Calculated properties

A silicon dopant on an arsenic site (next to 4 In) in ordered In$_{0.75}$Al$_{0.25}$P$_{0.5}$As$_{0.5}$ [P3m1] (on 1 of 8 sublattice sites) was studied in r²SCAN, where its computed largest eigenvalue gap in the neighborhood of the Fermi level equals 0.669 eV and its computed electronic gap between occupied and empty levels equals 0.000 eV.
Within DFT-LDA, Ga$_{14}$PbAl$_{10}$N$_{25}$ [P1] is found to have a computed largest eigenvalue gap in the neighborhood of the Fermi level of 1.838 eV and a computed electronic gap between occupied and empty levels of 0.000 eV.